Q: What does HSE06 + spin-orbit coupling give for Ba4Hf3S10 (I4/mmm)?
A: The Seebeck coefficient along a at zero doping and T = 900 K is -623 μV/K and the Seebeck tensor component Scc at 900 K without doping is 863 μV/K.

Task: estimate the r2SCAN+U result for Lu2NiO4 (Pbca).
Answer: highest magnetic moment on any atom 1.67 Bohr magnetons, μ_0M_s 0.00 T and energy advantage of parallel spin alignment over the best alternative arrangement -41 meV per magnetic atom

Task: estimate the rVV10 result for BaSbTe2F (P21/c, #14).
Answer: softest optical mode frequency at q = 0 (negative if unstable) 24.32 cm^-1

Q: What does DFT-r2SCAN give for intermetallic La3NiIr2Sn3 (P-62m, #189)?
A: The Vzz at the La nucleus is -9.74 ×10²¹ V/m², the La quadrupolar coupling constant CQ (absolute value) is 48.5 MHz, the highest ν_NQR(La) is 10.4 MHz, the Vzz at the Ni nucleus is 3.59 ×10²¹ V/m² and the η of the EFG at Ni is 0.00.

Task: estimate the r2SCAN+U result for Zn3Cu3Te2O12 (I213, #199).
Answer: average Bader volume per Cu atom 9.8 Å³, average Bader volume per Zn atom 9.7 Å³, average Bader volume per Te atom 8.7 Å³ and average Bader volume per O atom 12.1 Å³

Q: What does DFT-r2SCAN give for intermetallic Mg3Zr13 (Amm2, #38)?
A: The rigidity modulus is 35.3 GPa, the E-modulus is 92.3 GPa, the Poisson's ratio σ is 0.31, the density is 5.64 g/cm³, the inverse volume compressibility is 80.3 GPa and the universal anisotropy factor AU is 0.26.

Q: What does r2SCAN+rVV10 give for a-Ti0.74Hf0.19Ba0.07O1.93 (remark: a learned potential made the glass)?
A: The specific heat capacity in the harmonic approximation at 100 K is 0.186 J/g·K, the specific heat capacity in the harmonic approximation at 150 K is 0.293 J/g·K, the specific heat capacity in the harmonic approximation at 200 K is 0.378 J/g·K, the specific heat capacity in the harmonic approximation at 250 K is 0.442 J/g·K, the specific heat capacity in the harmonic approximation at 300 K is 0.490 J/g·K and the specific heat capacity in the harmonic approximation at 400 K is 0.551 J/g·K.

Q: What does DFT-r2SCAN give for Li3GaB2O6(100) (P-1, #2) (terminated by O over Li2B, O and O)?
A: The position of filled surface states above the valence band edge is 0.13 eV and the average surface stress (fxx + fyy)/2 (positive in tension) is -0.1 N/m.

Task: estimate the r2SCAN+U result for Na2Ni3O5 (P-1).
Answer: magnetization M 0.00 μB per atom

Q: What does DFT-r2SCAN give for Tb3Au3Ga8 (Immm)?
A: The interband ε2 at 0.5 eV is 49, the interband ε2 at 0.75 eV is 46, the interband ε2 at 1 eV is 42, the interband ε2 at 1.25 eV is 41, the interband ε2 at 1.5 eV is 36 and the interband ε2 at 2 eV is 34.

Q: What does r2SCAN+rVV10 give for GaKPo2 (I4/mcm, #140)?
A: The electron DOS effective mass is 0.23 mₑ, the CB effective density of states at 300 K is 2.8e+18 cm^-3, the gap to the next-higher conduction band is 2.04 eV, the effective mass of holes is 0.55 mₑ, the m*_DOS,h is 1.6 mₑ and the valence band effective density of states Nv at 300 K is 5.1e+19 cm^-3.

Task: estimate the DFT-r2SCAN result for Fr2PdH6 (Fm-3m).
Answer: calculated maximum gap around the Fermi energy 3.763 eV and calculated energy gap between occupied and unoccupied states 3.763 eV

Q: What does r2SCAN+rVV10 give for Er5Sb3 (erbium antimonide) (P63/mcm, #193)?
A: The intraband plasma frequency is 2.75 eV, the rms Fermi velocity ⟨v_F²⟩^(1/2) is 3.34 ×10⁵ m/s, the λ × ρ0 is 24.1 ×10⁻¹⁶ Ω m², the lowest plasma frequency ωp is 2.28 eV, the Drude plasma energy (maximum over directions) is 3.50 eV and the best-axis ρλ is 16.2 ×10⁻¹⁶ Ω m².

Q: What does DFT-r2SCAN give for LiBO2 (Pna21, #33) (temperature: 300)?
A: The lattice thermal conductivity along the c axis at 300 K (BTE, r2SCAN) is 38.18 W/m-K.

Q: What does DFT-r2SCAN give for alpha-B2O3 (temperature: 300)?
A: The lattice thermal conductivity along the c axis at 300 K (BTE, r2SCAN) is 4.92 W/m-K.
In the lab, B2O3 (amorphous) shows a thermal conductivity of 0.58 W/(m K) (300 K).

Task: estimate the DFT-r2SCAN result for Rh6ScSiAs3 (P-6m2, #187).
Answer: N(EF) 0.50 per eV per atom

Q: What does DFT-r2SCAN give for Fe2ScBP (I4mm, #107)?
A: The TC is 933 K, the magnetic transition temperature from mean-field theory (MFT) is 1590 K, the Curie–Weiss temperature is 1590 K and the spin wave (SW) bandwidth WSW is 819 meV.

Task: estimate the DFT-HSE06 result for C15H9F5N2O2 (P-1, #2).
Answer: calculated energy gap 4.09 eV

Q: What does DFT-r2SCAN give for LaY3Mn4Si4 (lanthanum yttrium manganese silicide) (P4mm, #99)?
A: The number of 5d electrons per lanthanum atom in filled states is 2.4, the occupied La 5d band center relative to the Fermi level is -2.19 eV, the number of 4f electrons per lanthanum atom in filled states is 0.2, the occupied La 4f band center relative to the Fermi level is -1.74 eV, the number of 4d electrons per yttrium atom in filled states is 2.1 and the occupied Y 4d band center relative to the Fermi level is -2.19 eV.

Q: What does DFT-r2SCAN give for a random alloy of Co0.5Cr1.5B (I4/mcm)?
A: The average sphere-integrated spin moment magnitude per Cr atom is 1.05 Bohr magnetons and the average sphere-integrated spin moment magnitude per Co atom is 1.09 Bohr magnetons.

Q: What does DFT-r2SCAN give for intermetallic Ba8Pt3Au2 (C2/m, #12)?
A: The Fermi-level DOS including spin-orbit effects is 0.51 per eV per atom.

Q: What does HSE03 give for HfTiNi2W2 (Imm2)?
A: The calculated energy gap is 0.00 eV.

Q: What does r2SCAN+rVV10 give for PtSnSe4 (platinum tin selenide) (C2/m, #12) (for T = 600 K)?
A: The median heat-carrier MFP is 41 nm, the median phonon group velocity (heat-carrying modes) is 2.4 km s⁻¹ and the κ-weighted median phonon relaxation time is 15 ps.

Q: What does r2SCAN+rVV10 give for CrTaSe5 (chromium tantalum selenide) (P21/m, #11)?
A: The Ta quadrupolar coupling constant CQ (absolute value) is 373 MHz and the highest ν_NQR(Ta) is 79.6 MHz.